## La4CuIn3 (Pmm2), +1% uniaxial strain along [010]
PET-OMat-S (machine-learned potential) results
lowest ω_opt(Γ) (< 0 if imaginary): 21.67 1/cm

## LaMgRu (Cmce, orthorhombic)
DFT-r2SCAN results
La-site V_zz: 26.8 ×10²¹ V/m²
La quadrupolar asymmetry parameter η_Q: 0.59
modulus of the lanthanum nuclear quadrupole coupling e²Qq/h: 133 MHz
highest NQR transition frequency for La: 27.5 MHz
Mg-site V_zz: -2.95 ×10²¹ V/m²
Mg quadrupolar asymmetry parameter η_Q: 0.47

## CaBi2Ta2O9 (Cmc21), F on O's site, site 4a at 0 0.33 0.43
DFT-HSE06 results
remark: further charges may be stable
(1+/0) donor level above the valence band: 4.25 eV
(1+/0) donor level below the conduction band: 0.00 eV

## Zr2WTi2C5 (R3m, rhombohedral)
AM05 results
remark: doubtful: it includes the strain energy of another functional's geometry
ΔE_f: -0.7 eV atom⁻¹